crystal & symmetry & theory & energy separation ΔE to the next valence band [eV] \\
\hline
Bi(IO3)3 & P21/c & r²SCAN & 0.00 \\